Simulation summary

compound; symmetry; case; method; remark; calculated Eg [eV]; expt.
FeRhPt; I4mm; +3.6% shear strain between [001] and [100]; WC; not the ground state; 0.00; -
chalcopyrite LiInSe2; I-42d; -; HSE06+D3; -; 2.72; LiInSe2 (orthorhombic, Pna21): band gap = 2.86 eV (direct)